Simulation summary

According to HSE06, aluminum-site silicon in ordered Ga0.25Al0.75As [P-43m, #215] has a transition level above valence band (+1/0) of 1.88 eV and a transition level below conduction band (+1/0) of 0.02 eV.
At the DD-RSH-CAM level, the potassium self-interstitial in KTlO2 [R-3m, #166] shows a transition level above valence band (+1/0) of 2.97 eV and a transition level below conduction band (+1/0) of 0.03 eV.
According to r2SCAN, aluminum-site calcium adjacent to oxygen-site nitrogen in alpha-aluminum oxide [R-3c, #167] (remark: Ca_Al–N_O(+4) can rearrange into a lower defect; Ca_Al–N_O(+4) may not be converged; the host may rearrange around Ca_Al–N_O(+2); the host may rearrange around Ca_Al–N_O(+4)) has a transition level above valence band (+4/+2) of -0.45 eV.
At the r2SCAN with HSE06 band edges level, a vacant cadmium site in ordered Cd0.2Zn0.8Se [R3m, #160] (remark: further charges may be stable) shows a transition level above valence band (-1/-2) of 1.11 eV and a transition level below conduction band (-1/-2) of 0.79 eV.
According to HSE06, zinc-site aluminum adjacent to a vacant gallium site in InGaZnO4 (IGZO) [P2/m, #10] (an ordered alloy) (remark: the host may rearrange around Al_Zn–v_Ga(+1); Al_Zn–v_Ga(-2) can rearrange into a lower defect; Al_Zn–v_Ga can rearrange into a lower defect) has a transition level above valence band (+1/-2) of 1.42 eV and a transition level below conduction band (+1/-2) of 1.57 eV.
According to r2SCAN with HSE06 band edges, dysprosium-site magnesium in Dy2OS2 [P21/c, #14] (site 4e at 0.08 0.14 0.32) (remark: further charges may be stable; 4f levels left out) has a transition level above valence band (0/-1) of 0.36 eV and a transition level below conduction band (0/-1) of 3.18 eV.
At the HSE06 level, selenium-site fluorine in ordered CdSe0.5S0.5 [P-4m2, #115] shows a transition level above valence band (+1/0) of 1.74 eV and a transition level below conduction band (+1/0) of 0.02 eV.
According to HSE06, a vacant strontium site in SrZnAsF [P4/nmm, #129] has a transition level above valence band (0/-1) of 0.04 eV, a transition level below conduction band (0/-1) of 1.46 eV, a transition level above valence band (-1/-2) of 0.16 eV and a transition level below conduction band (-1/-2) of 1.34 eV.